Calculated properties

[r²SCAN + SOC] orthorhombic NbCoSi in Pnma (remark: The undoped crystal's own electrons and holes change the coefficient by 10 μV/K or more up to 10²¹ per cm³ at 300 K, up to 10²¹ at 600 K and up to 10²¹ at 900 K, and the second set's often at heavier doping and lower temperature too. Those values, of which some even have their sign reversed, hang on the overlap, and on giving electrons and holes the same relaxation time): intrinsic σ/τ along c at 300 K = 51 ×10¹⁸ per Ω m s, intrinsic σ/τ along c at 600 K = 54 ×10¹⁸ per Ω m s, intrinsic σ/τ along c at 900 K = 56 ×10¹⁸ per Ω m s
[HSE06 + SOC] chalcopyrite BeSiP₂: a-axis electrical conductivity per relaxation time σ/τ of the undoped material at 900 K = 0.00014 ×10¹⁸ per Ω m s, intrinsic σ/τ along c at 900 K = 0.00014 ×10¹⁸ per Ω m s
[r²SCAN + SOC] orthorhombic In₃GaF₆ in Fmmm (remark: The undoped crystal's own electrons and holes change the coefficient by 10 μV/K or more up to 10¹⁸ per cm³ at 900 K, and the second set's often at heavier doping and lower temperature too. Those values hang on the gap, and on giving electrons and holes the same relaxation time. r2SCAN usually makes a gap too narrow. HSE06 gives these bands a gap of 1.83 eV): a-axis electrical conductivity per relaxation time σ/τ of the undoped material at 900 K = 0.012 ×10¹⁸ per Ω m s, intrinsic electrical conductivity in the b direction divided by the relaxation time at 900 K = 0.0019 ×10¹⁸ per Ω m s, intrinsic σ/τ along c at 900 K = 0.0011 ×10¹⁸ per Ω m s
[r²SCAN + SOC] orthorhombic barium silicide in Pnma (remark: The undoped crystal's own electrons and holes change the coefficient by 10 μV/K or more up to 10¹⁸ per cm³ at 900 K, and the second set's often at heavier doping and lower temperature too. Those values hang on the gap, and on giving electrons and holes the same relaxation time. r2SCAN usually makes a gap too narrow. HSE06 gives these bands a gap of 1.28 eV): a-axis electrical conductivity per relaxation time σ/τ of the undoped material at 600 K = 0.00039 ×10¹⁸ per Ω m s, a-axis electrical conductivity per relaxation time σ/τ of the undoped material at 900 K = 0.020 ×10¹⁸ per Ω m s, intrinsic electrical conductivity in the b direction divided by the relaxation time at 600 K = 0.00032 ×10¹⁸ per Ω m s, intrinsic electrical conductivity in the b direction divided by the relaxation time at 900 K = 0.017 ×10¹⁸ per Ω m s, intrinsic σ/τ along c at 600 K = 0.00028 ×10¹⁸ per Ω m s, intrinsic σ/τ along c at 900 K = 0.013 ×10¹⁸ per Ω m s
[HSE06 + SOC] monoclinic Sr₃Al₂P₄ in C2/c: relaxation-time-normalized electrical conductivity of the undoped crystal at 900 K = 2.3e-05 ×10¹⁸ per Ω m s
[HSE06 + SOC] monoclinic HfZrSeS₅ in Pm: intrinsic conductivity normalised by the scattering time τ along the axis of highest σ at 900 K = 0.00047 ×10¹⁸ per Ω m s, second-highest principal conductivity over scattering time at 900 K without doping = 0.00021 ×10¹⁸ per Ω m s, lowest principal conductivity over scattering time at 900 K without doping = 1.6e-05 ×10¹⁸ per Ω m s
[HSE06 + SOC] Sr6Se5 in C2/m: intrinsic conductivity normalised by the scattering time τ along the axis of highest σ at 600 K = 0.023 ×10¹⁸ per Ω m s, intrinsic conductivity normalised by the scattering time τ along the axis of highest σ at 900 K = 0.34 ×10¹⁸ per Ω m s, second-highest principal conductivity over scattering time at 600 K without doping = 0.021 ×10¹⁸ per Ω m s, second-highest principal conductivity over scattering time at 900 K without doping = 0.33 ×10¹⁸ per Ω m s, lowest principal conductivity over scattering time at 600 K without doping = 0.018 ×10¹⁸ per Ω m s, lowest principal conductivity over scattering time at 900 K without doping = 0.27 ×10¹⁸ per Ω m s
[HSE06 + SOC] Ba2MgAs2 in Cmc21: relaxation-time-normalized electrical conductivity of the undoped crystal at 900 K = 0.00088 ×10¹⁸ per Ω m s
[r²SCAN + SOC] tetragonal In₂SiTe in I4̄2d (remark: The undoped crystal's own electrons and holes change the coefficient by 10 μV/K or more up to 10¹⁸ per cm³ at 900 K, and the second set's often at heavier doping and lower temperature too. Those values hang on the gap, and on giving electrons and holes the same relaxation time. r2SCAN usually makes a gap too narrow. HSE06 gives these bands a gap of 0.98 eV): relaxation-time-normalized electrical conductivity of the undoped crystal at 600 K = 0.0021 ×10¹⁸ per Ω m s, relaxation-time-normalized electrical conductivity of the undoped crystal at 900 K = 0.045 ×10¹⁸ per Ω m s
[HSE06 + SOC] Zr2Ru3Sb2 in R3m: relaxation-time-normalized electrical conductivity of the undoped crystal at 900 K = 0.025 ×10¹⁸ per Ω m s
[HSE06 + SOC] monoclinic Bi₄Te₅S in Cm: relaxation-time-normalized electrical conductivity of the undoped crystal at 300 K = 0.62 ×10¹⁸ per Ω m s, relaxation-time-normalized electrical conductivity of the undoped crystal at 600 K = 2.8 ×10¹⁸ per Ω m s, relaxation-time-normalized electrical conductivity of the undoped crystal at 900 K = 5.7 ×10¹⁸ per Ω m s
[r²SCAN + SOC] tetragonal Zr₂NiRuSb₂ in I4̄2d (remark: The undoped crystal's own electrons and holes change the coefficient by 10 μV/K or more up to 10¹⁸ per cm³ at 600 K and up to 10¹⁹ at 900 K, and the second set's often at heavier doping and lower temperature too. Those values, of which some even have their sign reversed, hang on the gap, and on giving electrons and holes the same relaxation time. HSE06 gives these bands a gap of 0.83 eV): a-axis electrical conductivity per relaxation time σ/τ of the undoped material at 300 K = 8.8e-06 ×10¹⁸ per Ω m s, a-axis electrical conductivity per relaxation time σ/τ of the undoped material at 600 K = 0.014 ×10¹⁸ per Ω m s, a-axis electrical conductivity per relaxation time σ/τ of the undoped material at 900 K = 0.24 ×10¹⁸ per Ω m s, intrinsic σ/τ along c at 300 K = 6.8e-06 ×10¹⁸ per Ω m s, intrinsic σ/τ along c at 600 K = 0.0086 ×10¹⁸ per Ω m s, intrinsic σ/τ along c at 900 K = 0.13 ×10¹⁸ per Ω m s
[HSE06 + SOC] WMoS4 in Amm2: a-axis electrical conductivity per relaxation time σ/τ of the undoped material at 900 K = 0.0010 ×10¹⁸ per Ω m s, intrinsic electrical conductivity in the b direction divided by the relaxation time at 900 K = 0.00057 ×10¹⁸ per Ω m s, intrinsic σ/τ along c at 900 K = 0.00094 ×10¹⁸ per Ω m s
[HSE06 + SOC] AgInS2 in Pna21: relaxation-time-normalized electrical conductivity of the undoped crystal at 900 K = 0.00028 ×10¹⁸ per Ω m s
[r²SCAN + SOC] tetragonal CuGaI₄ in I4̄: relaxation-time-normalized electrical conductivity of the undoped crystal at 900 K = 0.00015 ×10¹⁸ per Ω m s
[r²SCAN + SOC] orthorhombic BaSn₃Te₄ in Cmmm (remark: The undoped crystal's own electrons and holes change the coefficient by 10 μV/K or more up to 10¹⁸ per cm³ at 600 K and up to 10¹⁹ at 900 K, and the second set's often at heavier doping and lower temperature too. Those values, of which some even have their sign reversed, hang on the gap, and on giving electrons and holes the same relaxation time. r2SCAN usually makes a gap too narrow. HSE06 gives these bands a gap of 0.41 eV): relaxation-time-normalized electrical conductivity of the undoped crystal at 300 K = 0.0046 ×10¹⁸ per Ω m s, relaxation-time-normalized electrical conductivity of the undoped crystal at 600 K = 0.16 ×10¹⁸ per Ω m s, relaxation-time-normalized electrical conductivity of the undoped crystal at 900 K = 0.86 ×10¹⁸ per Ω m s